[Ziman's formula (on r2SCAN's electron-phonon coupling, with PBEsol's spin-orbit correction)] Ti3WC4 (P63/mmc), spin-orbit: if heavy: rise of the phonon-limited resistivity with temperature at 300 K = 0.494 % per K
[r2SCAN meta-GGA] Cd3SSeTe (Imm2): formation energy = -0.69 eV/atom
[r2SCAN+rVV10] RbLiLa2S4 (Cmcm): field gradient Vzz (Rb) = -1.47 ×10²¹ V/m², field gradient's asymmetry (Rb) = 0.65, quadrupole coupling size (Rb) = 4.73 MHz, highest NQR line (Rb) = 2.53 MHz, field gradient Vzz (Li) = -0.058 ×10²¹ V/m², field gradient's asymmetry (Li) = 0.10
[r2SCAN meta-GGA] monoclinic GeO2 (Cc): electron Frohlich coupling = 1.91, electron polaron binding = 130 meV, electron polaron mass = 0.69 m_e, mean longitudinal polar phonon = 66 meV